According to r2SCAN+rVV10, monoclinic MgZr₂O₅ (space group P2₁/c) has a total magnetization of 0.00 μB per formula unit.